{"formula": "trigonal Zn2CaP2", "sg": "P-3m1, No. 164", "xc": "optB86b-vdW", "volume of the unit cell [Å³]": 94.40, "number of atoms in the cell": 5}
{"formula": "trigonal BaK2Ge2Te2O12", "sg": "P-3, No. 147", "xc": "vdW-DF-cx", "volume of the unit cell (19 atoms) [Å³]": 282.7}
{"formula": "monoclinic TaNbAsBi", "sg": "Pc, No. 7", "xc": "r2SCAN+SOC", "volume of the unit cell (Z = 2) [Å³]": 161.8}
{"formula": "rhombohedral Ti7N8", "sg": "R3m, No. 160", "xc": "DFT-r2SCAN", "volume of the unit cell (hexagonal axes) [Å³]": 1789, "number of formula units Z": 12, "volume per atom [Å³]": 9.940}
{"formula": "orthorhombic CdAsP", "sg": "I2_12_12_1, No. 24", "xc": "DFT-HSE06", "volume of the unit cell [Å³]": 286.9, "number of formula units Z": 4}
{"formula": "Rb2CrF4", "sg": "I4/mmm", "xc": "r2SCAN+rVV10", "volume of the unit cell (14 atoms) [Å³]": 241.5, "volume per atom [Å³]": 17.25}
{"formula": "TiWO5", "sg": "I4mm", "xc": "DFT-PBE", "volume of the unit cell [Å³]": 248.8, "number of atoms in the cell": 14}
{"formula": "tetragonal VPtO4", "sg": "I4_1md, No. 109", "xc": "r2SCAN+U+rVV10", "volume of the unit cell [Å³]": 246.7, "number of atoms in the cell": 24}
{"formula": "rhombohedral Ga2In3P5", "sg": "R3m, No. 160", "xc": "GFN1-xTB (tight binding)", "volume of the unit cell (hexagonal axes) [Å³]": 738.3, "number of formula units Z": 3}
{"formula": "tetragonal In2SeS2", "sg": "I4_1/amd, No. 141", "xc": "DFT-r2SCAN", "volume of the unit cell [Å³]": 1972, "number of formula units Z": 16, "volume per atom [Å³]": 24.65}
{"formula": "Zr2Cu", "sg": "Cmce", "xc": "DFT-r2SCAN", "volume of the unit cell [Å³]": 483.8, "number of formula units Z": 8}
{"formula": "Hf3Ti3BTe2", "sg": "P-62m", "xc": "DFT-r2SCAN", "volume of the unit cell [Å³]": 162.1, "number of formula units Z": 1}
{"formula": "tetragonal Co8Ru", "sg": "I4/mmm, No. 139", "xc": "MACE-MPA-0 (machine-learned potential)", "volume of the unit cell (18 atoms) [Å³]": 203.5, "volume per atom [Å³]": 11.31}
{"formula": "monoclinic WHfO5", "sg": "C2, No. 5", "xc": "MACE-MPA-0 (machine-learned potential)", "volume of the unit cell (28 atoms) [Å³]": 353.9}
{"formula": "monoclinic AlAgTeS", "sg": "Cc, No. 9", "xc": "HSEsol", "volume of the unit cell (16 atoms) [Å³]": 398.1}
{"formula": "Tl3SbS3", "sg": "R3m", "xc": "r2SCAN+rVV10", "volume of the unit cell (hexagonal axes) [Å³]": 580.6, "number of formula units Z": 3, "volume per atom [Å³]": 27.65}
{"formula": "orthorhombic TiLi2TeO6", "sg": "Pnn2, No. 34", "xc": "DFT-r2SCAN", "volume of the unit cell [Å³]": 209.0, "number of formula units Z": 2}
{"formula": "monoclinic In2AlSc3N6", "sg": "Cm, No. 8", "xc": "PET-MAD-S 1.6+D3(BJ) (machine-learned potential)", "volume of the unit cell [Å³]": 266.3, "number of atoms in the cell": 24}
{"formula": "triclinic Ni3AsO6", "sg": "P1, No. 1", "xc": "r2SCAN+U", "volume of the unit cell [Å³]": 95.30, "number of formula units Z": 1}
{"formula": "cubic FeCo3", "sg": "Pm-3m, No. 221", "xc": "EAM (force field)", "volume of the unit cell [Å³]": 45.07, "number of atoms in the cell": 4, "volume per atom [Å³]": 11.27}
{"formula": "cubic Zn7Ti", "sg": "Fm-3m, No. 225", "xc": "DFT-r2SCAN", "volume of the unit cell (Z = 4) [Å³]": 468.5, "volume per atom [Å³]": 14.64}
{"formula": "monoclinic GaAgSeTe", "sg": "Cm, No. 8", "xc": "PET-OMAD-S (machine-learned potential)", "volume of the unit cell (8 atoms) [Å³]": 177.3}
{"formula": "cubic BAs", "sg": "F-43m, No. 216", "xc": "DFT-PBE", "volume of the unit cell [Å³]": 111.7, "number of atoms in the cell": 8}
{"formula": "orthorhombic NaNO2", "sg": "Imm2, No. 44", "xc": "DFT-PBE", "volume of the unit cell (Z = 2) [Å³]": 111.9, "volume per atom [Å³]": 13.98}